Simulation summary

PbS3 in P21/m by r2SCAN + SOC (remark: The undoped crystal's own electrons and holes change the coefficient by 10 μV/K or more up to 10¹⁸ per cm³ at 600 K and up to 10¹⁹ at 900 K, and the second set's often at heavier doping and lower temperature too. Those values hang on the gap, and on giving electrons and holes the same relaxation time. r2SCAN usually makes a gap too narrow. HSE06 gives these bands a gap of 0.60 eV) → n_i at 300 K 6e+15 cm⁻³, n_i at 600 K 7.4e+17 cm⁻³, n_i at 900 K 5.5e+18 cm⁻³
BaP2 in P21/c by HSE06 + SOC → n_i at 600 K 1.4e+15 cm⁻³, n_i at 900 K 1.2e+17 cm⁻³
PdGeO4 in C2/m by r2SCAN + SOC → n_i at 900 K 6.9e+15 cm⁻³
HoPtBi in F-43m by HSE06 hybrid DFT → n_i at 300 K 3.4e+18 cm⁻³, n_i at 600 K 1.2e+19 cm⁻³, n_i at 900 K 2.5e+19 cm⁻³
Cu2CdSnTe3Se in Cm by r2SCAN + SOC (remark: The undoped crystal's own electrons and holes change the coefficient by 10 μV/K or more up to 10¹⁹ per cm³ at 300 K, up to 10²⁰ at 600 K and up to 10²⁰ at 900 K, and the second set's often at heavier doping and lower temperature too. Those values, of which some even have their sign reversed, hang on the gap, and on giving electrons and holes the same relaxation time. r2SCAN usually makes a gap too narrow. HSE06 gives these bands a gap of 0.51 eV) → n_i at 300 K 2.8e+18 cm⁻³, n_i at 600 K 1.2e+19 cm⁻³, n_i at 900 K 3e+19 cm⁻³
AgAl3As2Te2 in P-4m2 by HSE06 + SOC → n_i at 900 K 1.4e+16 cm⁻³
Ca3In2P4 in Pnnm by HSE06 + SOC → n_i at 900 K 5.3e+15 cm⁻³
CaBi2O4 in Imma by r2SCAN + SOC → n_i at 900 K 3.4e+16 cm⁻³
Ga5As3S3 in Pmm2 by HSE06 + SOC → n_i at 900 K 5.6e+14 cm⁻³
Cd2ZnTe3 in Cc by HSE06 + SOC → n_i at 900 K 1.7e+15 cm⁻³
Ga3PTe3 in Cm by HSE06 + SOC → n_i at 300 K 2.7e+15 cm⁻³, n_i at 600 K 4.7e+17 cm⁻³, n_i at 900 K 4.1e+18 cm⁻³
Y3O3S in R-3 by r2SCAN + SOC (remark: The undoped crystal's own electrons and holes change the coefficient by 10 μV/K or more up to 10¹⁸ per cm³ at 600 K and up to 10¹⁹ at 900 K, and the second set's often at heavier doping and lower temperature too. Those values, of which some even have their sign reversed, hang on the gap, and on giving electrons and holes the same relaxation time. r2SCAN usually makes a gap too narrow. HSE06 gives these bands a gap of 1.39 eV) → n_i at 600 K 3.7e+16 cm⁻³, n_i at 900 K 1.4e+18 cm⁻³